Computed values

At the DFT (r2SCAN) level, ScZrCu2 (space group P4/mmm) shows a plasma frequency of 3.75 eV, a root mean square (RMS) electron velocity on the Fermi surface of 3.78 ×10⁵ m/s, an interconnect figure of merit ρλ of 14.1 ×10⁻¹⁶ Ω m², a minimum plasma frequency of 3.03 eV, a highest plasma frequency ωp in any direction of 4.06 eV and a figure of merit ρλ along the optimal transport axis of 11.8 ×10⁻¹⁶ Ω m². At the DFT (r2SCAN) level, NbMoB2 (space group Pmc21) shows a plasma frequency of 5.40 eV, a root mean square (RMS) electron velocity on the Fermi surface of 5.24 ×10⁵ m/s, an interconnect figure of merit ρλ of 9.95 ×10⁻¹⁶ Ω m², a minimum plasma frequency of 5.04 eV, a highest plasma frequency ωp in any direction of 5.88 eV and a figure of merit ρλ along the optimal transport axis of 8.99 ×10⁻¹⁶ Ω m². At the DFT (r2SCAN) level, TiPd12Ag3 (space group P4/mmm) shows a plasma frequency of 4.12 eV, a root mean square (RMS) electron velocity on the Fermi surface of 3.17 ×10⁵ m/s, an interconnect figure of merit ρλ of 11.6 ×10⁻¹⁶ Ω m², a minimum plasma frequency of 3.49 eV, a highest plasma frequency ωp in any direction of 4.40 eV and a figure of merit ρλ along the optimal transport axis of 10.4 ×10⁻¹⁶ Ω m². According to DFT (r2SCAN), Ca2Pt3Zn (space group R-3m) has a plasma frequency of 4.04 eV, a root mean square (RMS) electron velocity on the Fermi surface of 6.38 ×10⁵ m/s, an interconnect figure of merit ρλ of 20.1 ×10⁻¹⁶ Ω m², a minimum plasma frequency of 3.67 eV, a highest plasma frequency ωp in any direction of 4.70 eV and a figure of merit ρλ along the optimal transport axis of 16.3 ×10⁻¹⁶ Ω m². At the DFT (r2SCAN) level, TiWNi6 (space group P-6m2) shows a plasma frequency of 3.16 eV, a root mean square (RMS) electron velocity on the Fermi surface of 3.40 ×10⁵ m/s, an interconnect figure of merit ρλ of 17.9 ×10⁻¹⁶ Ω m², a minimum plasma frequency of 3.15 eV, a highest plasma frequency ωp in any direction of 3.17 eV and a figure of merit ρλ along the optimal transport axis of 16.7 ×10⁻¹⁶ Ω m². According to DFT (r2SCAN), Ta5Cu (space group Cmmm) has a plasma frequency of 5.10 eV, a root mean square (RMS) electron velocity on the Fermi surface of 4.08 ×10⁵ m/s, an interconnect figure of merit ρλ of 8.25 ×10⁻¹⁶ Ω m², a minimum plasma frequency of 4.47 eV, a highest plasma frequency ωp in any direction of 5.83 eV and a figure of merit ρλ along the optimal transport axis of 6.23 ×10⁻¹⁶ Ω m². At the DFT (r2SCAN) level, Pt2Si3 (space group P63/mmc) shows a plasma frequency of 6.00 eV, a root mean square (RMS) electron velocity on the Fermi surface of 9.49 ×10⁵ m/s, an interconnect figure of merit ρλ of 13.5 ×10⁻¹⁶ Ω m², a minimum plasma frequency of 4.81 eV, a highest plasma frequency ωp in any direction of 6.52 eV and a figure of merit ρλ along the optimal transport axis of 11.5 ×10⁻¹⁶ Ω m². At the DFT (r2SCAN) level, Y3Pt2ZnIn3 (space group P-62m) shows a plasma frequency of 3.87 eV, a root mean square (RMS) electron velocity on the Fermi surface of 6.02 ×10⁵ m/s, an interconnect figure of merit ρλ of 21.4 ×10⁻¹⁶ Ω m², a minimum plasma frequency of 2.75 eV, a highest plasma frequency ωp in any direction of 5.46 eV and a figure of merit ρλ along the optimal transport axis of 12.3 ×10⁻¹⁶ Ω m². According to DFT (r2SCAN), Ba2PtAg3 (space group Fmmm) has a plasma frequency of 3.53 eV, a root mean square (RMS) electron velocity on the Fermi surface of 6.17 ×10⁵ m/s, an interconnect figure of merit ρλ of 25.9 ×10⁻¹⁶ Ω m², a minimum plasma frequency of 2.83 eV, a highest plasma frequency ωp in any direction of 4.02 eV and a figure of merit ρλ along the optimal transport axis of 20.1 ×10⁻¹⁶ Ω m². At the DFT (r2SCAN) level, La2Ni3IrGe4 (space group P4mm) shows a plasma frequency of 3.97 eV, a root mean square (RMS) electron velocity on the Fermi surface of 4.26 ×10⁵ m/s, an interconnect figure of merit ρλ of 14.1 ×10⁻¹⁶ Ω m², a minimum plasma frequency of 2.49 eV, a highest plasma frequency ωp in any direction of 4.53 eV and a figure of merit ρλ along the optimal transport axis of 10.7 ×10⁻¹⁶ Ω m². At the DFT (r2SCAN) level, Hf3NbC4 (space group R-3m) shows a plasma frequency of 4.24 eV, a root mean square (RMS) electron velocity on the Fermi surface of 6.00 ×10⁵ m/s, an interconnect figure of merit ρλ of 17.0 ×10⁻¹⁶ Ω m², a minimum plasma frequency of 3.89 eV, a highest plasma frequency ωp in any direction of 4.40 eV and a figure of merit ρλ along the optimal transport axis of 15.8 ×10⁻¹⁶ Ω m². According to DFT (r2SCAN), Li3MnNp3Se8 (space group R-3m) has a plasma frequency of 1.42 eV, a root mean square (RMS) electron velocity on the Fermi surface of 2.11 ×10⁵ m/s, an interconnect figure of merit ρλ of 58.0 ×10⁻¹⁶ Ω m², a minimum plasma frequency of 0.70 eV, a highest plasma frequency ωp in any direction of 1.66 eV and a figure of merit ρλ along the optimal transport axis of 43.8 ×10⁻¹⁶ Ω m². At the DFT (r2SCAN) level, ZrNi3Ga2 (space group P63/mmc) shows a plasma frequency of 3.58 eV, a root mean square (RMS) electron velocity on the Fermi surface of 3.57 ×10⁵ m/s, an interconnect figure of merit ρλ of 15.3 ×10⁻¹⁶ Ω m², a minimum plasma frequency of 2.04 eV, a highest plasma frequency ωp in any direction of 4.14 eV and a figure of merit ρλ along the optimal transport axis of 12.1 ×10⁻¹⁶ Ω m². At the DFT (r2SCAN) level, PtAgAu (space group P3m1) shows a plasma frequency of 6.98 eV, a root mean square (RMS) electron velocity on the Fermi surface of 9.13 ×10⁵ m/s, an interconnect figure of merit ρλ of 9.50 ×10⁻¹⁶ Ω m², a minimum plasma frequency of 5.72 eV, a highest plasma frequency ωp in any direction of 7.53 eV and a figure of merit ρλ along the optimal transport axis of 7.99 ×10⁻¹⁶ Ω m². According to DFT (r2SCAN), YAuGa (space group Pnma) has a plasma frequency of 4.00 eV, a root mean square (RMS) electron velocity on the Fermi surface of 5.70 ×10⁵ m/s, an interconnect figure of merit ρλ of 18.6 ×10⁻¹⁶ Ω m², a minimum plasma frequency of 3.71 eV, a highest plasma frequency ωp in any direction of 4.51 eV and a figure of merit ρλ along the optimal transport axis of 15.0 ×10⁻¹⁶ Ω m². At the DFT (r2SCAN) level, Y8P3NS4 (space group R-3m) shows a plasma frequency of 3.81 eV, a root mean square (RMS) electron velocity on the Fermi surface of 6.79 ×10⁵ m/s, an interconnect figure of merit ρλ of 24.2 ×10⁻¹⁶ Ω m², a minimum plasma frequency of 3.49 eV, a highest plasma frequency ωp in any direction of 3.96 eV and a figure of merit ρλ along the optimal transport axis of 22.8 ×10⁻¹⁶ Ω m². At the DFT (r2SCAN) level, RuCu2Zn5 (space group I4/mmm) shows a plasma frequency of 5.09 eV, a root mean square (RMS) electron velocity on the Fermi surface of 6.51 ×10⁵ m/s, an interconnect figure of merit ρλ of 13.2 ×10⁻¹⁶ Ω m², a minimum plasma frequency of 4.14 eV, a highest plasma frequency ωp in any direction of 5.50 eV and a figure of merit ρλ along the optimal transport axis of 11.2 ×10⁻¹⁶ Ω m². According to DFT (r2SCAN), Ca2Pd4P3 (space group I-4m2) has a plasma frequency of 3.35 eV, a root mean square (RMS) electron velocity on the Fermi surface of 4.86 ×10⁵ m/s, an interconnect figure of merit ρλ of 21.8 ×10⁻¹⁶ Ω m², a minimum plasma frequency of 2.14 eV, a highest plasma frequency ωp in any direction of 3.82 eV and a figure of merit ρλ along the optimal transport axis of 17.0 ×10⁻¹⁶ Ω m². According to DFT (r2SCAN), YbNi2Ge (space group P63/mmc) has a plasma frequency of 4.67 eV, a root mean square (RMS) electron velocity on the Fermi surface of 3.84 ×10⁵ m/s, an interconnect figure of merit ρλ of 9.21 ×10⁻¹⁶ Ω m², a minimum plasma frequency of 3.85 eV, a highest plasma frequency ωp in any direction of 5.03 eV and a figure of merit ρλ along the optimal transport axis of 8.13 ×10⁻¹⁶ Ω m². According to DFT (r2SCAN), Sc4PdCu2In (space group R-3m) has a plasma frequency of 4.37 eV, a root mean square (RMS) electron velocity on the Fermi surface of 4.31 ×10⁵ m/s, an interconnect figure of merit ρλ of 11.6 ×10⁻¹⁶ Ω m², a minimum plasma frequency of 4.06 eV, a highest plasma frequency ωp in any direction of 4.52 eV and a figure of merit ρλ along the optimal transport axis of 10.9 ×10⁻¹⁶ Ω m². At the DFT (r2SCAN) level, NbNi12Si3 (space group P4/mmm) shows a plasma frequency of 2.12 eV, a root mean square (RMS) electron velocity on the Fermi surface of 2.95 ×10⁵ m/s, an interconnect figure of merit ρλ of 32.7 ×10⁻¹⁶ Ω m², a minimum plasma frequency of 1.12 eV, a highest plasma frequency ωp in any direction of 2.48 eV and a figure of merit ρλ along the optimal transport axis of 23.9 ×10⁻¹⁶ Ω m². At the DFT (r2SCAN) level, La4Pd9Al24 (space group P-1) shows a plasma frequency of 2.98 eV, a root mean square (RMS) electron velocity on the Fermi surface of 5.49 ×10⁵ m/s, an interconnect figure of merit ρλ of 32.7 ×10⁻¹⁶ Ω m², a minimum plasma frequency of 1.99 eV, a highest plasma frequency ωp in any direction of 3.41 eV and a figure of merit ρλ along the optimal transport axis of 25.5 ×10⁻¹⁶ Ω m². According to DFT (r2SCAN), HfMnSi (space group P4/nmm) has a plasma frequency of 2.99 eV, a root mean square (RMS) electron velocity on the Fermi surface of 3.21 ×10⁵ m/s, an interconnect figure of merit ρλ of 18.8 ×10⁻¹⁶ Ω m², a minimum plasma frequency of 1.85 eV, a highest plasma frequency ωp in any direction of 3.42 eV and a figure of merit ρλ along the optimal transport axis of 14.6 ×10⁻¹⁶ Ω m². According to DFT (r2SCAN), Zr4RuRh3 (space group I4/mmm) has a plasma frequency of 5.23 eV, a root mean square (RMS) electron velocity on the Fermi surface of 4.84 ×10⁵ m/s, an interconnect figure of merit ρλ of 9.25 ×10⁻¹⁶ Ω m², a minimum plasma frequency of 5.07 eV, a highest plasma frequency ωp in any direction of 5.53 eV and a figure of merit ρλ along the optimal transport axis of 8.95 ×10⁻¹⁶ Ω m². At the DFT (r2SCAN) level, HfZrCS (space group P-3m1) shows a plasma frequency of 3.24 eV, a root mean square (RMS) electron velocity on the Fermi surface of 6.22 ×10⁵ m/s, an interconnect figure of merit ρλ of 30.9 ×10⁻¹⁶ Ω m², a minimum plasma frequency of 2.39 eV, a highest plasma frequency ωp in any direction of 3.59 eV and a figure of merit ρλ along the optimal transport axis of 25.6 ×10⁻¹⁶ Ω m². According to DFT (r2SCAN), V6CoSn (space group Pm-3) has a plasma frequency of 2.18 eV, a root mean square (RMS) electron velocity on the Fermi surface of 1.48 ×10⁵ m/s and an interconnect figure of merit ρλ of 17.9 ×10⁻¹⁶ Ω m². According to DFT (r2SCAN), SrCa19 (space group P4/mmm) has a plasma frequency of 3.84 eV, a root mean square (RMS) electron velocity on the Fermi surface of 4.35 ×10⁵ m/s, an interconnect figure of merit ρλ of 15.6 ×10⁻¹⁶ Ω m², a minimum plasma frequency of 3.65 eV, a highest plasma frequency ωp in any direction of 3.93 eV and a figure of merit ρλ along the optimal transport axis of 15.0 ×10⁻¹⁶ Ω m². According to DFT (r2SCAN), LaAu3Si (space group I4mm) has a plasma frequency of 4.89 eV, a root mean square (RMS) electron velocity on the Fermi surface of 6.22 ×10⁵ m/s, an interconnect figure of merit ρλ of 13.7 ×10⁻¹⁶ Ω m², a minimum plasma frequency of 4.81 eV, a highest plasma frequency ωp in any direction of 5.03 eV and a figure of merit ρλ along the optimal transport axis of 13.3 ×10⁻¹⁶ Ω m². According to DFT (r2SCAN), BaNi2Ir (space group R3m) has a plasma frequency of 2.43 eV, a root mean square (RMS) electron velocity on the Fermi surface of 2.12 ×10⁵ m/s, an interconnect figure of merit ρλ of 33.2 ×10⁻¹⁶ Ω m², a minimum plasma frequency of 1.09 eV, a highest plasma frequency ωp in any direction of 2.88 eV and a figure of merit ρλ along the optimal transport axis of 23.3 ×10⁻¹⁶ Ω m². At the DFT (r2SCAN) level, Ti2MoCo (space group P4/mmm) shows a plasma frequency of 4.34 eV, a root mean square (RMS) electron velocity on the Fermi surface of 3.67 ×10⁵ m/s, an interconnect figure of merit ρλ of 10.4 ×10⁻¹⁶ Ω m², a minimum plasma frequency of 2.71 eV, a highest plasma frequency ωp in any direction of 4.95 eV and a figure of merit ρλ along the optimal transport axis of 7.83 ×10⁻¹⁶ Ω m². According to DFT (r2SCAN), Ca2PdP2 (space group C2/m) has a plasma frequency of 1.74 eV, a root mean square (RMS) electron velocity on the Fermi surface of 3.18 ×10⁵ m/s, an interconnect figure of merit ρλ of 64.9 ×10⁻¹⁶ Ω m², a minimum plasma frequency of 1.28 eV, a highest plasma frequency ωp in any direction of 2.01 eV and a figure of merit ρλ along the optimal transport axis of 54.5 ×10⁻¹⁶ Ω m². According to DFT (r2SCAN), NbNi15Ge4 (space group P4/mmm) has a plasma frequency of 1.90 eV, a root mean square (RMS) electron velocity on the Fermi surface of 2.89 ×10⁵ m/s, an interconnect figure of merit ρλ of 40.6 ×10⁻¹⁶ Ω m², a minimum plasma frequency of 1.24 eV, a highest plasma frequency ωp in any direction of 2.16 eV and a figure of merit ρλ along the optimal transport axis of 30.9 ×10⁻¹⁶ Ω m².